{"compound": "Y4GeTe2S", "space_group": "#10", "method": "r2SCAN+rVV10", "ρλ along the worst axis [×10⁻¹⁶ Ω m²]": 47.6}
{"compound": "Ca2Ag3AsO6", "space_group": "#12", "method": "r²SCAN", "cell volume per atom [A^3/atom]": 14.5}
{"compound": "β-Ga2O3", "space_group": "#12", "system": "nitrogen-vacancy pair (N_O–V_Ga)", "method": "HSE", "remark": "N_O–v_Ga(-4) may not be converged; N_O–v_Ga can rearrange into a lower defect; v_Ga can rearrange into a lower defect", "complex binding energy for EF at the CBM (positive = bound) [eV]": -1.23}
{"compound": "Zr3S5Te", "space_group": "#156", "system": "uniaxial [11-20] strain of +1.5%", "method": "r2SCAN+D3(BJ)", "DOS within ~0.2 eV of EF [states/eV per atom]": 0.195, "strain energy Es [meV/atom]": 1.950, "applied uniaxial stress (σ > 0 for tension) [GPa]": 1.733}
{"compound": "SrCuMnS3", "space_group": "P21/m", "method": "HSE", "calculated band gap [eV]": 0.23}
{"compound": "LiInHfCl6", "space_group": "#163", "method": "r2SCAN+rVV10", "E_hull [meV/atom]": 30, "cohesive energy [eV atom⁻¹]": 4.01, "D_calc [g/cm3]": 3.45, "formation energy E_f calculated with spin–orbit coupling (SOC) [eV atom⁻¹]": -1.911}
{"compound": "Ag2Br2Cl", "space_group": "#12", "method": "r2SCAN+rVV10", "C44 [GPa]": 10.7, "C55 [GPa]": 11.3, "C66 [GPa]": 6.8, "C15 [GPa]": 3.6, "C25 [GPa]": 3.2, "C35 [GPa]": 11.5}
{"compound": "CuMnCl3", "space_group": "R-3", "method": "r2SCAN+U", "D_calc [g/cm3]": 3.40, "E_compound − E_competing phases [meV/atom]": 10}